DFT results

Tl3ErTm2Te6 (C2/m) by r2SCAN+rVV10 → electron effective mass along the a axis 0.37 m_0, conduction-band effective mass along b 0.37 m_0, conduction-band effective mass normal to the (001) plane 3.1 m_0
Cr$_2$PmNaO$_8$ (I$\bar{4}$m2) by DFT (r2SCAN) → electron effective mass in the ab plane 1.2 m_0, electron m* (∥ c) 1.2 m_0
InCl$_5$ (P2/m) by r2SCAN+rVV10 → conduction-band effective mass along b 0.50 m_0, electron effective mass along the a axis 0.51 m_0, conduction-band effective mass normal to the (001) plane 13 m_0
NaKSO$_4$ (P$\bar{3}$m1) by DFT (r2SCAN) → electron effective mass in the ab plane 0.53 m_0, electron m* (∥ c) 0.57 m_0
Sc2Te3 (R-3m) by r2SCAN+rVV10 → electron effective mass in the ab plane 0.46 m_0, electron m* (∥ c) 0.68 m_0
UBaTe$_6$ (P2$_1$/c) by r2SCAN+rVV10 → electron m* (∥ c) 0.95 m_0, conduction-band effective mass along b 5.5 m_0
AuMnAgO$_4$ (Imma) by r2SCAN+U → conduction-band effective mass along b 2.8 m_0, electron m* (∥ c) 4.3 m_0, electron effective mass along the a axis 4.9 m_0
Cr(SeO3)F (P-1) by r2SCAN+U → electron effective mass along the a axis 0.79 m_0, electron effective mass m$_e$* at 4° from c 2.5 m_0, electron effective mass at 4° from the normal to the ac plane 9.9 m_0
Cs2ThSnTe4 (P2/m) by r2SCAN+rVV10 → conduction-band effective mass along b 0.42 m_0, electron effective mass along [101] 0.65 m_0, m$_e$* at 8° from [10$\bar{1}$] 5.9 m_0
AlK$_3$Se$_3$ (P2$_1$/c) by r2SCAN+rVV10 → electron effective mass at 13° from the a axis 0.31 m_0, electron effective mass perpendicular to that direction 0.29 m_0
Na3LiP2O7 (C2221) by DFT (r2SCAN) → electron m* (∥ c) 0.50 m_0, electron effective mass along the a axis 0.51 m_0, conduction-band effective mass along b 0.56 m_0
ZnAgCa$_2$F$_8$ (P$\bar{1}$) by DFT (r2SCAN) → m$_e$* at 2° from [1$\bar{1}$0] 6.0 m_0